- YCuZnGe2 [I4mm]: DFT (r2SCAN) unit-cell volume 178.2 Å³, number of formula units Z 2
- As2 Ce1 Rh2 [P4/nmm]: DFT (r2SCAN) unit cell volume 182.8 Å³, number of atoms in the cell 10
- Al5 Ir4 Ta1 [P4/mmm]: hybrid DFT (HSE06) volume of the conventional unit cell 139.4 Å³, number of formula units Z 1
- Ag1 Li1 Rb2 Te2 [P-4m2]: hybrid DFT (HSE06) unit-cell volume 197.6 Å³, number of formula units Z 1
- cubic magnesium silicide: MACE-MPA-0 (machine-learned potential) unit cell volume 255.2 Å³, number of atoms in the cell 12
- Dy2 Eu3 Si3 [P4/mmm]: DFT (r2SCAN) unit cell volume (Z = 1) 234.4 Å³
- As2 O5 Pt1 Sr1 [Pnma]: DFT (r2SCAN) unit cell volume 603.0 Å³, number of formula units Z 4, volume per atom 16.75 Å³
- MgPa2S5 [Pbam]: DFT (r2SCAN) cell volume V (Z = 2) 327.7 Å³
- Cd2 S1 Se1 [P-4m2]: DFT (PBE) cell volume V (4 atoms) 111.9 Å³, volume per atom 27.98 Å³
- Co1 Ge1 V1 [P-43m]: PET-OMat-S (machine-learned potential) unit cell volume 174.7 Å³, number of formula units Z 4
- Ba1 Cr1 O8 S2 [R-3]: DFT (PBEsol) conventional cell volume (hexagonal axes, 36 atoms) 457.6 Å³
- SbNbCl8 [Cmmm]: optB88-vdW unit cell volume (20 atoms) 543.0 Å³